DFT results

compound	symmetry	functional	remark	ΔE$_{mix}$ vs. Immm NbMo$_3$ and Immm WMo$_3$ [meV per atom]
orthorhombic Mo$_9$WNb$_2$	Immm, No. 71	r2SCAN-L	doubtful: it includes the strain energy of another functional's geometry	-3.255